When Pt6AgSb [Fm-3m] is calculated with r2SCAN+D3(BJ), the V/N is 15.8 A^3/atom.
We ran MACE-MPA-0 (machine-learned potential) on AlB$_3$As$_4$ [R3m] (at a pressure of 4 GPa) and found that its V/N is 15.3 A^3/atom.